When NaZn2InTe4 [I-42m] is calculated with r2SCAN+rVV10, the volume of the unit cell is 518.1 Å³, the number of formula units Z is 2 and the volume per atom is 32.38 Å³.

When monoclinic Au₂GeS₃ [Cc] is calculated with SevenNet-0 (machine-learned potential) (remark: doubtful: it relaxed to a cell whose proportions differ from the given one's by over 8%), the unit cell volume is 602.2 Å³, the number of atoms in the cell is 24 and the volume per atom is 25.09 Å³.

When rock-salt VC [Fm3̄m] is calculated with r²SCAN, the volume of the unit cell (Z = 4) is 71.40 Å³.

When orthorhombic NiSc₃Si₅ [Cmmm] is calculated with r²SCAN, the cell volume (36 atoms) is 591.1 Å³.

When Sr2OTe [P4/nmm] is calculated with HSEsol, the cell volume is 210.1 Å³, the number of atoms in the cell is 8 and the volume per atom is 26.26 Å³.

We ran PBE0 on tetragonal Tl₄RbF₅ [I4/m] and found that its cell volume (Z = 2) is 454.8 Å³.

We ran HSEsol on tetragonal MgTe [P4₂/mnm] and found that its conventional cell volume (Z = 4) is 276.2 Å³.

We ran PBEsol on triclinic PdSiGe₂P₂ [P1] and found that its cell volume is 214.4 Å³ and its number of atoms in the cell is 12.

We ran r²SCAN on wurtzite AlSb [P6₃mc] and found that its conventional cell volume is 118.2 Å³ and its number of atoms in the cell is 4.

When rhombohedral Al₄PAs₂Sb [R3m] is calculated with PET-OMAD-S (machine-learned potential), the unit cell volume (hexagonal axes, 24 atoms) is 567.5 Å³ and the volume per atom is 23.65 Å³.

We ran r2SCAN+D3(BJ) on trigonal Li₂TeBr₆ [P3̄1m] and found that its unit-cell volume is 247.1 Å³ and its number of formula units Z is 1.

When monoclinic W₂InCuO₈ [P2] is calculated with PBE, the cell volume V is 144.8 Å³ and the number of formula units Z is 1.

When Nb2SiSTe [P3m1] is calculated with LDA, the volume of the conventional unit cell (5 atoms) is 100.1 Å³ and the volume per atom is 20.02 Å³.

When monoclinic ScLaI₂Br₂ [Pm] is calculated with r2SCAN+D3(BJ)-ATM, the conventional cell volume is 203.7 Å³ and the number of atoms in the cell is 6.

When tetragonal Zn₂CdSTe₂ [I4̄m2] is calculated with vdW-DF-C09, the volume of the unit cell is 318.5 Å³ and the number of atoms in the cell is 12.

We ran PBEsol on tetragonal ordered InP₀.₈₇₅Sb₀.₁₂₅ [P4̄m2] and found that its unit-cell volume is 422.6 Å³ and its number of atoms in the cell is 16.